Simulation summary

When Zr₆Ru₇Ga₁₆ (Fm-3m) is calculated with DFT (r2SCAN), the bare plasma frequency ω_pl is 2.33 eV, the √⟨v_F²⟩ is 2.69 ×10⁵ m/s and the product of electrical resistivity ρ and carrier mean free path λ is 28.2 ×10⁻¹⁶ Ω m².

We ran DFT (r2SCAN) on Zr₃Au₂Zn₄ (C2/m) (remark: metallic, and in good metals electrons carry most of the heat) and found that its B/G ratio is 2.33, its longitudinal sound velocity v_L is 4.41 km/s, its transverse sound velocity is 2.30 km/s, its Debye sound velocity v_D is 2.58 km/s, its Debye temperature θ_D is 296 K and its amorphous limit of the lattice thermal conductivity is 0.75 W/(m·K).

When powellite (CaMoO₄) ((001) biaxial strain, ε_∥ = +2%, ε_⊥ = 0) is calculated with SCAN, the strain energy is 6.312 meV per atom and the avg. in-plane stress (+ = tension) is 3.962 GPa.

We ran DFT (r2SCAN) on Y₄Ni₂Ru (C2/m) and found that its absorption cross section per unit volume of a small sphere in water from 400 to 700 nm is 15 μm²/μm³ and its absorption cross section per unit volume of a small sphere in water from 700 to 1350 nm is 6.4 μm²/μm³.

When BaZnPuO5 (C2/c) is calculated with DFT (r2SCAN), the net spin moment is 0.00 μB per atom.

When spinel Sn₃N₄ is calculated with HSEsol, the cell volume per atom is 12.8 Å³ per atom.

We ran DFT (r2SCAN) on Li₆MoN₄ (P4₂/nmc) and found that its convex hull distance ΔE_hull is 0.0 meV per atom, its cohesive energy is 3.98 eV per atom and its calculated density is 3.00 g cm⁻³.

We ran hybrid DFT (HSE06) on CaCuAl (P4/nmm) (remark: without LO-TO splitting) and found that its highest phonon wavenumber at q = 0 (without LO–TO splitting) is 272 cm⁻¹.

When Na₂MgZn₂Se₄ (C2/m) is calculated with DFT (r2SCAN), the convex hull distance ΔE_hull is 46 meV per atom, the cohesive energy is 2.98 eV per atom and the calculated density is 4.20 g cm⁻³.

When CdI2-type CoBr₂ is calculated with r²SCAN+U+rVV10, the net spin moment is 0.00 μB per atom.

We ran hybrid DFT (HSE06) on BaAl₂S₄ (I422) and found that its calculated VBM–CBM gap is 4.93 eV. Experimentally, BaAl2S4 (cubic, Pa-3) has a band gap of 4.1 eV.

We ran r²SCAN+rVV10 on TiP₂O₆F₂ (0001) (P-3m1) (outermost layer F, subsurface P) and found that its γ_surf is 0.15 J/m².

When Li₂YbTa₂O₇ (I4/mmm) is calculated with DFT (r2SCAN), the Yb spin moment magnitude (with SOC) is 0.08 Bohr magnetons and the spin contribution to the total magnetic moment with SOC is 0.08 μB per formula unit.

We ran DFT (r2SCAN) on TiMn2Rh3 (P4/mmm) and found that its second-order elastic constant C11 is 291 GPa, its second-order elastic constant C12 is 149 GPa, its second-order elastic constant C13 is 129 GPa, its second-order elastic constant C33 is 276 GPa, its second-order elastic constant C44 is 93.3 GPa and its second-order elastic constant C66 is 106 GPa.

When kotoite-type Cd₃(BO₃)₂ is calculated with DFT (r2SCAN), the rms atomic displacement of cadmium per Cartesian direction at 298 K is 0.091 Å, the rms atomic displacement of boron per Cartesian direction at 298 K is 0.079 Å and the rms atomic displacement of oxygen per Cartesian direction at 298 K is 0.090 Å.

We ran r²SCAN+rVV10 on C₁₆H₇CuN₉ (P-1) and found that its nearest-neighbour N–H distance is 1.03 Å, its nearest-neighbour C–H distance is 1.08 Å, its nearest-neighbour C–N distance is 1.16 Å, its smallest carbon–carbon separation d_min is 1.37 Å and its nearest-neighbour Cu–N distance is 1.95 Å.

When BaPdGa (Pnma) is calculated with DFT (r2SCAN), the net spin moment is 0.00 μB per atom.

When LaRh₃B₂ (P6/mmm) is calculated with DFT (r2SCAN), the T_c (μ* = 0.10) is 7.8 K and the T_c (μ* = 0.16) is 4.7 K.

We ran DFT (r2SCAN) on SrLaIrO₆ (P-31c) and found that its ρ × λ (worst axis) is 95.7 ×10⁻¹⁶ Ω m² and its degree of transport spin polarisation is 100 %.

When Zr₃Pd₄As₄ (I-42m) is calculated with hybrid DFT (HSE06) (remark: without LO-TO splitting), the highest phonon wavenumber at q = 0 (without LO–TO splitting) is 241 cm⁻¹.

When Cu2CdSiSe4 (I-42m) is calculated with r²SCAN+SOC (remark: The undoped crystal's own electrons and holes change the coefficient by 10 μV/K or more up to 10¹⁹ per cm³ at 900 K, and the second set's often at heavier doping and lower temperature too. Those values hang on the gap, and on giving electrons and holes the same relaxation time. r2SCAN usually makes a gap too narrow. HSE06 gives these bands a gap of 1.45 eV), the carrier concentration n = p in the undoped material at 600 K is 2.2e+16 per cm³ and the carrier concentration n = p in the undoped material at 900 K is 5e+17 per cm³.

When ZnAl₂O₄(100) deposited on MgS(100) is calculated with r²SCAN+rVV10, the minimum interfacial distance is 1.91 Å.

We ran DFT (r2SCAN) on Hf₄MnRu₃ (P4/mmm) and found that its nearest-neighbour Hf–Mn distance is 2.74 Å and its nearest-neighbour Hf–Ru distance is 2.77 Å.

When Ca₃Ag₄Au₄ (Immm) is calculated with DFT (r2SCAN), the spectral width of the indefinite-permittivity range is 0.00 eV and the mean interband ε″ (800–2500 nm) is 37.